## GaO (gallium monoxide) (space group F-43m, #216)
GAM results
conventional cell volume (8 atoms): 120.7 Å³

## C14H28N2O12Zn (space group P-1, #2)
r2SCAN+rVV10 results
cell volume (57 atoms): 476.5 Å³
volume per atom: 8.360 Å³

## CaIrO3-type iron(III) oxide
rigid-ion Morse (force field) results
volume of the conventional unit cell (Z = 4): 179.2 Å³

## InN4Sc2Y (space group I4/mmm, #139)
DFT (PBEsol) results
conventional cell volume (16 atoms): 198.4 Å³
volume per atom: 12.40 Å³

## BiNPr2 (space group P4/nmm, #129)
r2SCAN meta-GGA results
cell volume V: 209.0 Å³
number of formula units Z: 2
volume per atom: 26.13 Å³

## PtGe (platinum monogermanide) (space group P6_3/mmc, #194)
PET-OMAD-S (machine-learned potential) results
volume of the conventional unit cell (Z = 2): 67.65 Å³

## Ge7Si (space group P3m1)
DFT (PBEsol) results
unit cell volume: 180.3 Å³
number of formula units Z: 1
volume per atom: 22.54 Å³

## Al2CCuTi3 (space group Fd-3m, #227)
r2SCAN meta-GGA results
unit-cell volume: 1518 Å³
number of formula units Z: 16

## CdMg2Se2Te (space group Cc, #9)
TM results
cell volume V: 692.5 Å³
number of atoms in the cell: 24

## Ra4Sr2Se5S (space group C2/m)
r2SCAN meta-GGA results
conventional cell volume (24 atoms): 875.9 Å³
volume per atom: 36.49 Å³

## Au2Pd7 (space group P-31m, #162)
r2SCAN meta-GGA results
cell volume V (9 atoms): 141.1 Å³

## FeNi3Zr8 (space group P422, #89)
MACE-MPA-0 (machine-learned potential) results
unit cell volume: 224.0 Å³
number of formula units Z: 1